First-principles data

DFT (PBE) run on SmNi4B4 (space group P4_2/n, No. 86) finished: unit cell volume = 192.4 Å³, number of formula units Z = 2, volume per atom = 10.69 Å³
DFT (PBEsol) run on cubic Laves phase CaPd2 finished: volume of the conventional unit cell = 440.1 Å³, number of formula units Z = 8, volume per atom = 18.34 Å³
rVV10 run on CuSn2ZnO4 (space group P4mm) finished: volume of the unit cell (Z = 1) = 122.8 Å³
r2SCAN meta-GGA run on ordered In0.25Sc0.75N (space group Imm2, No. 44) finished: conventional cell volume = 220.9 Å³, number of atoms in the cell = 16
HSE06+D3(BJ) run on NiSe2 (nickel diselenide) (space group R-3m, No. 166) finished: unit-cell volume (hexagonal axes) = 172.4 Å³, number of formula units Z = 3, volume per atom = 19.16 Å³
r2SCAN+U run on K2Cr2O5 (space group C2/m, No. 12) finished: unit-cell volume = 261.2 Å³, number of formula units Z = 2, volume per atom = 14.51 Å³
MACE-MPA-0 (machine-learned potential) run on La2PdRh (space group Pm, No. 6) finished: volume of the conventional unit cell (Z = 1) = 99.71 Å³, volume per atom = 24.93 Å³
DFT (PBEsol) run on CaCl2 (calcium chloride) (space group Fm-3m, No. 225) finished: unit-cell volume (Z = 4) = 291.3 Å³
PET-MAD-S 1.6 (machine-learned potential) run on In2Ge2Ga2Te3Se3 (space group Amm2, No. 38) finished: unit cell volume = 614.0 Å³, number of atoms in the cell = 24
r2SCAN meta-GGA run on Fe3Co2Ga (space group P4mm, No. 99) finished: cell volume = 139.6 Å³, number of formula units Z = 2, volume per atom = 11.63 Å³
DFT (PBEsol) run on MgCd2SSe2 (space group Cmc2_1, No. 36) finished: unit cell volume (24 atoms) = 628.4 Å³
HSE06+D3 run on cubic yttrium oxide finished: unit-cell volume = 1160 Å³, number of atoms in the cell = 80
HSE06+D3 run on C3H3ClN2O3 (space group P2_1/m, No. 11) finished: unit-cell volume (Z = 2) = 280.7 Å³
r2SCAN meta-GGA run on HoTmO2(CN2) (space group P3m1, No. 156) finished: unit cell volume (7 atoms) = 93.73 Å³, volume per atom = 13.39 Å³
GFN1-xTB (tight binding) run on ordered Sn0.125Si0.375Ge0.5 (space group P-43m, No. 215) finished: unit cell volume (8 atoms) = 192.5 Å³, volume per atom = 24.07 Å³
r2SCAN+D3(BJ) run on rock-salt aluminum phosphide finished: unit cell volume = 126.9 Å³, number of atoms in the cell = 8
DFT-LDA run on MoWTe4 (space group P-6m2, No. 187) finished: cell volume V = 144.9 Å³, number of formula units Z = 1
MACE-MPA-0 (machine-learned potential) run on MgHg3S2SeTe (space group Cm, No. 8) finished: unit-cell volume (16 atoms) = 470.1 Å³
PW91 run on hcp Tc (space group P63/mmc) finished: unit cell volume = 29.16 Å³, number of atoms in the cell = 2
DFT-LDA run on beta′-TiCu4 finished: volume of the unit cell (Z = 2) = 116.3 Å³
PET-OMat-S (machine-learned potential) run on NiCuAl2 (space group P4/mmm) finished: cell volume V (Z = 1) = 50.31 Å³, volume per atom = 12.58 Å³
r2SCAN meta-GGA run on Y5ZrN6 (space group P6_3/mmc, No. 194) finished: cell volume V (Z = 2) = 339.6 Å³
r2SCAN meta-GGA run on NbAl5 (space group P6322) finished: cell volume (12 atoms) = 192.2 Å³
DFT (PBE) run on Pt3PdSi4 (space group Pm) finished: unit-cell volume (8 atoms) = 122.4 Å³